Computed values

Calculations on Ba2Cu3GaSn4 (P-4m2, No. 115) with DFT (r2SCAN) yield a formation energy relative to the convex hull of 65 meV per atom, a cohesion energy of 3.56 eV per atom, a N(EF) of 0.38 per eV per atom, a γ_bare of 9.0 mJ/(mol K²), a crystallographic density Dx of 6.96 g/cm³ and a formation energy with SOC of -0.395 eV per atom.
With DFT (r2SCAN), we obtain for Pd5AuAs (P4/mmm, No. 123) a formation energy relative to the convex hull of 0.0 meV per atom, a cohesion energy of 4.09 eV per atom, a N(EF) of 0.44 per eV per atom, a γ_bare of 7.21 mJ/(mol K²), a crystallographic density Dx of 11.95 g/cm³ and a formation energy with SOC of -0.264 eV per atom.
Calculations on TiPt5Be4 (P4/mmm, No. 123) with DFT (r2SCAN) yield a formation energy relative to the convex hull of 0.0 meV per atom, a cohesion energy of 5.67 eV per atom, a N(EF) of 0.22 per eV per atom, a γ_bare of 5.1 mJ/(mol K²), a crystallographic density Dx of 14.54 g/cm³ and a formation energy with SOC of -0.827 eV per atom.
With DFT (r2SCAN), we obtain for FeAl6Ge2 (P-62m, No. 189) a formation energy relative to the convex hull of 81 meV per atom, a cohesion energy of 3.80 eV per atom, a N(EF) of 0.18 per eV per atom, a γ_bare of 3.78 mJ/(mol K²) and a crystallographic density Dx of 4.24 g/cm³.
Calculations on Cs4Ag3CuF12 (Im-3m) with DFT (r2SCAN) yield a formation energy relative to the convex hull of 0.0 meV per atom, a cohesion energy of 3.46 eV per atom, a N(EF) of 0.13 per eV per atom, a γ_bare of 6.0 mJ/(mol K²) and a crystallographic density Dx of 5.64 g/cm³.
With DFT (r2SCAN), we obtain for Mg2Pd3Al5 (Cmc21) a formation energy relative to the convex hull of 74 meV per atom, a cohesion energy of 3.92 eV per atom, a N(EF) of 0.30 per eV per atom, a γ_bare of 7.0 mJ/(mol K²) and a crystallographic density Dx of 5.09 g/cm³.
Calculations on Nb8W2Mo (C2/m, No. 12) with DFT (r2SCAN) yield a formation energy relative to the convex hull of 8 meV per atom, a cohesion energy of 6.68 eV per atom, a N(EF) of 0.93 per eV per atom, a γ_bare of 24.1 mJ/(mol K²), a crystallographic density Dx of 10.52 g/cm³ and a formation energy with SOC of -0.034 eV per atom.
Calculations on Hf2MnCo2Al5 (P4/mbm) with DFT (r2SCAN) yield a formation energy relative to the convex hull of 51 meV per atom, a cohesion energy of 4.79 eV per atom, a N(EF) of 0.44 per eV per atom, a γ_bare of 10.3 mJ/(mol K²), a crystallographic density Dx of 7.27 g/cm³ and a formation energy with SOC of -0.459 eV per atom.
Calculations on FeNi5Rh4 (C2/m, No. 12) with DFT (r2SCAN) yield a formation energy relative to the convex hull of 35 meV per atom, a cohesion energy of 4.99 eV per atom, a N(EF) of 0.87 per eV per atom, a γ_bare of 20.4 mJ/(mol K²) and a crystallographic density Dx of 10.34 g/cm³.
With DFT (r2SCAN), we obtain for CaYAuGa (P4mm, No. 99) a formation energy relative to the convex hull of 83 meV per atom, a cohesion energy of 3.84 eV per atom, a N(EF) of 0.46 per eV per atom, a γ_bare of 4.36 mJ/(mol K²), a crystallographic density Dx of 6.98 g/cm³ and a formation energy with SOC of -0.735 eV per atom.
With DFT (r2SCAN), we obtain for SrSn3 (R-3m) a formation energy relative to the convex hull of 63 meV per atom, a cohesion energy of 3.28 eV per atom, a N(EF) of 0.41 per eV per atom, a γ_bare of 3.84 mJ/(mol K²), a crystallographic density Dx of 6.21 g/cm³ and a formation energy with SOC of -0.390 eV per atom.
Calculations on Cu3MnCr8Se16 (R3m, No. 160) with DFT (r2SCAN) yield a formation energy relative to the convex hull of 2 meV per atom, a cohesion energy of 3.73 eV per atom, a N(EF) of 0.34 per eV per atom, a γ_bare of 22.1 mJ/(mol K²) and a crystallographic density Dx of 5.61 g/cm³.
Calculations on Sc3CuZn (Cmcm) with DFT (r2SCAN) yield a formation energy relative to the convex hull of 43 meV per atom, a cohesion energy of 3.73 eV per atom, a N(EF) of 0.67 per eV per atom, a γ_bare of 7.85 mJ/(mol K²) and a crystallographic density Dx of 4.56 g/cm³.
Calculations on Ca11Pd4Ag9 (Cmmm) with DFT (r2SCAN) yield a formation energy relative to the convex hull of 29 meV per atom, a cohesion energy of 3.12 eV per atom, a N(EF) of 0.39 per eV per atom, a γ_bare of 22.3 mJ/(mol K²) and a crystallographic density Dx of 5.34 g/cm³.
Calculations on Sc2ZrGa6 (P6/mmm, No. 191) with DFT (r2SCAN) yield a formation energy relative to the convex hull of 41 meV per atom, a cohesion energy of 4.01 eV per atom, a N(EF) of 0.31 per eV per atom, a γ_bare of 6.48 mJ/(mol K²) and a crystallographic density Dx of 6.33 g/cm³.
With DFT (r2SCAN), we obtain for Rh2PdSn4 (R-3m, No. 166) a formation energy relative to the convex hull of 44 meV per atom, a cohesion energy of 4.43 eV per atom, a N(EF) of 0.38 per eV per atom, a γ_bare of 6.30 mJ/(mol K²), a crystallographic density Dx of 9.17 g/cm³ and a formation energy with SOC of -0.418 eV per atom.
Calculations on Pd4AgAu2 (P1) with DFT (r2SCAN) yield a formation energy relative to the convex hull of 12 meV per atom, a cohesion energy of 3.81 eV per atom, a N(EF) of 0.76 per eV per atom, a γ_bare of 12.53 mJ/(mol K²), a crystallographic density Dx of 13.8 g/cm³ and a formation energy with SOC of -0.086 eV per atom.
With DFT (r2SCAN), we obtain for Hf2NbRh5 (Pbam, No. 55) a formation energy relative to the convex hull of 0.0 meV per atom, a cohesion energy of 6.61 eV per atom, a N(EF) of 0.40 per eV per atom, a γ_bare of 7.52 mJ/(mol K²), a crystallographic density Dx of 12.6 g/cm³ and a formation energy with SOC of -0.814 eV per atom.
With DFT (r2SCAN), we obtain for Y3Zn2Ga (P4/mmm, No. 123) a formation energy relative to the convex hull of 32 meV per atom, a cohesion energy of 3.51 eV per atom, a N(EF) of 0.78 per eV per atom, a γ_bare of 11.04 mJ/(mol K²) and a crystallographic density Dx of 5.70 g/cm³.
Calculations on Ca4ScS5 (I4/mmm, No. 139) with DFT (r2SCAN) yield a formation energy relative to the convex hull of 49 meV per atom, a cohesion energy of 5.06 eV per atom, a N(EF) of 0.20 per eV per atom, a γ_bare of 4.7 mJ/(mol K²) and a crystallographic density Dx of 2.78 g/cm³.
Calculations on CaLa2Cu (Cmcm, No. 63) with DFT (r2SCAN) yield a formation energy relative to the convex hull of 63 meV per atom, a cohesion energy of 3.48 eV per atom, a N(EF) of 0.91 per eV per atom, a γ_bare of 8.60 mJ/(mol K²) and a crystallographic density Dx of 5.06 g/cm³.
With DFT (r2SCAN), we obtain for Ni3AsP (P21/c) a formation energy relative to the convex hull of 75 meV per atom, a cohesion energy of 4.40 eV per atom, a N(EF) of 0.38 per eV per atom, a γ_bare of 4.45 mJ/(mol K²) and a crystallographic density Dx of 7.41 g/cm³.
Calculations on W7Cr6 (R-3m, No. 166) with DFT (r2SCAN) yield a formation energy relative to the convex hull of 254 meV per atom, a cohesion energy of 5.65 eV per atom, a N(EF) of 1.13 per eV per atom, a γ_bare of 34.6 mJ/(mol K²), a crystallographic density Dx of 14.65 g/cm³ and a formation energy with SOC of 0.247 eV per atom.
Calculations on LaYRh2 (P4/mmm) with DFT (r2SCAN) yield a formation energy relative to the convex hull of 95 meV per atom, a cohesion energy of 5.48 eV per atom, a N(EF) of 0.53 per eV per atom, a γ_bare of 5.00 mJ/(mol K²) and a crystallographic density Dx of 8.41 g/cm³.
With DFT (r2SCAN), we obtain for CrRh2Ir5 (I4/mmm, No. 139) a formation energy relative to the convex hull of 11 meV per atom, a cohesion energy of 6.38 eV per atom, a N(EF) of 0.90 per eV per atom, a γ_bare of 16.96 mJ/(mol K²), a crystallographic density Dx of 18.24 g/cm³ and a formation energy with SOC of -0.134 eV per atom.
With DFT (r2SCAN), we obtain for Zr4GeN2S (P-6m2) a formation energy relative to the convex hull of 116 meV per atom, a cohesion energy of 6.44 eV per atom, a N(EF) of 0.52 per eV per atom, a γ_bare of 9.92 mJ/(mol K²) and a crystallographic density Dx of 6.69 g/cm³.
With r2SCAN+rVV10, we obtain for BaSr2BiN (P4/mmm, No. 123) a formation energy relative to the convex hull of 45 meV per atom, a cohesion energy of 3.75 eV per atom, a N(EF) of 0.016 per eV per atom, a γ_bare of 0.20 mJ/(mol K²), a crystallographic density Dx of 5.92 g/cm³ and a formation energy with SOC of -1.044 eV per atom.
With DFT (r2SCAN), we obtain for Ho5Ni2Bi (I4/mcm) (remark: 4f levels left out) a formation energy relative to the convex hull of 17 meV per atom, a N(EF) of 0.79 per eV per atom, a γ_bare of 14.96 mJ/(mol K²), a crystallographic density Dx of 9.88 g/cm³ and a formation energy with SOC of -0.508 eV per atom.
Calculations on Ba2NiAs3 (Fmmm, No. 69) with r2SCAN+rVV10 yield a formation energy relative to the convex hull of 114 meV per atom, a cohesion energy of 4.00 eV per atom, a N(EF) of 0.63 per eV per atom, a γ_bare of 8.94 mJ/(mol K²) and a crystallographic density Dx of 5.87 g/cm³.
With DFT (r2SCAN), we obtain for Fe (R-3m, No. 166) a formation energy relative to the convex hull of 145 meV per atom, a cohesion energy of 4.52 eV per atom, a N(EF) of 0.92 per eV per atom, a γ_bare of 2.16 mJ/(mol K²) and a crystallographic density Dx of 7.63 g/cm³. Experiment gives Fe (Im-3m) a Sommerfeld coefficient of 4.98 mJ/(mol K²) (low temperature, low-temperature heat capacity). Experiment gives Fe (bcc, Im-3m) a cohesive energy of 418 kJ/mol, or 4.33 eV per atom. Experiment gives Fe (cubic) a density of 7.86 g/cm³ (293 K).
Calculations on NiPdAgIn (F-43m, No. 216) with DFT (r2SCAN) yield a formation energy relative to the convex hull of 128 meV per atom, a cohesion energy of 3.66 eV per atom, a N(EF) of 0.48 per eV per atom, a γ_bare of 4.56 mJ/(mol K²) and a crystallographic density Dx of 10.35 g/cm³.
Calculations on Co2Ni5Pt2 (C2/m, No. 12) with DFT (r2SCAN) yield a formation energy relative to the convex hull of 33 meV per atom, a cohesion energy of 4.96 eV per atom, a N(EF) of 0.95 per eV per atom, a γ_bare of 20.07 mJ/(mol K²), a crystallographic density Dx of 12.5 g/cm³ and a formation energy with SOC of -0.056 eV per atom.